SevenNet-0 (machine-learned potential) run on PbBa2TeO6 (C2/m) finished: unit cell volume = 336.6 Å³, number of formula units Z = 2
HSE06 run on SnLaSbO6 (P312) finished: unit cell volume (9 atoms) = 128.1 Å³
PBE run on K3Cl2Br (Immm) finished: unit-cell volume (12 atoms) = 409.5 Å³
MACE-MPA-0 (machine-learned potential) run on RbCs3C4O4 (Amm2) finished: unit-cell volume = 518.0 Å³, number of formula units Z = 2